Calculated properties

| Compound | Symmetry | Method | Result |
|---|---|---|---|
| GeSi2N4 | Cc | GFN1-xTB (tight binding) | unit cell volume (28 atoms) 304.4 Å³; volume per atom 10.87 Å³ |
| tetragonal LuCu2BS4 | I-42m | HSEsol | cell volume (Z = 2) 251.2 Å³ |
| monoclinic Ca4Mn3SnO12 | P21/c | r²SCAN+U | cell volume V (40 atoms) 435.2 Å³ |
| simple cubic germanium | - | GGA-PBE | unit cell volume 19.91 Å³; number of atoms in the cell 1 |
| BaCa | P4/mmm | HISS | unit-cell volume 114.1 Å³; number of formula units Z 1 |
| orthorhombic Ta2O5 (tantalum pentoxide) | Pbam | DFT-LDA | volume of the conventional unit cell 229.2 Å³; number of atoms in the cell 14 |
| rhombohedral CsICl6 | R-3m | r²SCAN+D3(BJ)-ATM | volume of the conventional unit cell (hexagonal axes) 761.2 Å³; number of formula units Z 3; volume per atom 31.72 Å³ |
| NaBP2O7 | Pcca | r²SCAN+rVV10 | unit cell volume 604.1 Å³; number of atoms in the cell 44 |
| tetragonal MgMo2Ga4 | I4/mmm | r²SCAN | volume of the unit cell (Z = 2) 226.5 Å³ |
| monoclinic LuCd4O(BO3)3 | Cm | BLYP | unit cell volume 453.2 Å³; number of formula units Z 2 |
| tetragonal LaAuSb2 | P4/nmm | r²SCANh | unit cell volume (Z = 2) 210.8 Å³ |
| V7InN2 | P4/mmm | GGA-PBEsol | unit cell volume (Z = 1) 123.7 Å³; volume per atom 12.37 Å³ |
| orthorhombic AcTaO4 | Pnma | HSE | unit cell volume 349.9 Å³; number of formula units Z 4; volume per atom 14.58 Å³ |
| TaNiSi | R-3m | GGA-PBEsol | unit cell volume (hexagonal axes, Z = 6) 267.5 Å³ |
| tetragonal LaCu2P2 | I4/mmm | PET-OMat-S (machine-learned potential) | cell volume (Z = 2) 170.4 Å³ |
| Sn2In2STe4 | P-3m1 | rVV10 | cell volume (9 atoms) 282.2 Å³ |